crystal, space group, method, E above hull [meV atom⁻¹], energy of cohesion [eV/atom], DOS at the Fermi level [per eV per atom], band-structure Sommerfeld coefficient γ_band [mJ/(mol K²)], theoretical density [g/cm3]
Eu6AsO12, R-3, r2SCAN meta-GGA, 15, 5.42, 0.52, 23.2, 7.47